Calculated properties

Q: What does r2SCAN give for the 119Sn Mössbauer spectrum of LaSn5 (Immm)?
A: The site-averaged isomer shift δIS (CaSnO3 or SnO2 reference) is 2.39 mm/s.

Q: What does r2SCAN give for the 119Sn Mössbauer spectrum of Y8Sn5Sb (I-4)?
A: The site-averaged isomer shift δIS (CaSnO3 or SnO2 reference) is 1.82 mm/s.

Q: What does r2SCAN give for the 119Sn Mössbauer parameters of BaPdAuSn2 intermetallic (No. 129)?
A: The site-averaged isomer shift δIS (CaSnO3 or SnO2 reference) is 2.00 mm/s.

Q: What does r²SCAN+rVV10 give for the 119Sn Mössbauer parameters of BiSn5Te4 (bismuth tin telluride) (No. 139)?
A: The site-averaged isomer shift δIS (CaSnO3 or SnO2 reference) is 3.28 mm/s.

Task: estimate the r2SCAN result for the 119Sn Mössbauer spectrum of CeIr2Sn2 (P4/nmm).
Answer: site-averaged isomer shift δIS (CaSnO3 or SnO2 reference) 1.50 mm/s